Computed values

ScGa2AlN4 in P3m1 was studied in PET-OMat-S (machine-learned potential), where its unit cell volume equals 97.45 Å³ and its number of formula units Z equals 1.
Within HSE, Mn8Sn in I4/mmm is found to have a unit-cell volume of 203.4 Å³, a number of atoms in the cell of 18 and a volume per atom of 11.30 Å³.
Bi3In3Se8 in R-3m was studied in r2SCAN+rVV10, where its unit-cell volume (hexagonal axes) equals 1257 Å³, its number of atoms in the cell equals 42 and its volume per atom equals 29.94 Å³.
B5AlSb6 in Cm was studied in GGA-PBE, where its cell volume V equals 493.0 Å³ and its number of formula units Z equals 2.
As2OS2 in P21/c was studied in HSE06+D3, where its unit cell volume equals 464.8 Å³, its number of formula units Z equals 4 and its volume per atom equals 23.24 Å³.
Within PBE+D3(BJ), Sn3MoS8 in P-6m2 is found to have a unit cell volume (12 atoms) of 249.3 Å³.
Within r²SCAN, V2CN in P4/mmm is found to have a unit cell volume (Z = 1) of 35.11 Å³.
Within EAM (force field), Co3CuNi4 in Cm is found to have a unit cell volume (16 atoms) of 177.6 Å³.
AuNbCGe in R3m was studied in PET-MAD-S 1.6 (machine-learned potential), where its unit cell volume (hexagonal axes) equals 214.1 Å³ and its number of formula units Z equals 3.
Within r²SCAN, LaIn2Al in P4/mmm is found to have a cell volume V (Z = 1) of 101.7 Å³.
Within r2SCAN+D3(BJ), SiTeS in Ima2 is found to have a unit cell volume of 365.7 Å³, a number of formula units Z of 4 and a volume per atom of 30.47 Å³.
Cu3BS4 in I-42m was studied in r2SCAN+D3(BJ)-ATM+SOC, where its conventional cell volume (Z = 2) equals 248.0 Å³.
HfZrTi2Si4 in Pm was studied in SevenNet-0 (machine-learned potential), where its unit cell volume equals 130.3 Å³ and its number of formula units Z equals 1.
CaIrO3 (calcium iridate) in Cmcm was studied in GGA-PBEsol, where its conventional cell volume (Z = 4) equals 223.0 Å³.
MgZnCu in Imma was studied in PBE+D3(BJ), where its unit cell volume (Z = 4) equals 177.0 Å³.
Within HSE, HfH2Se2 in C2/m is found to have a cell volume of 252.9 Å³ and a number of formula units Z of 2.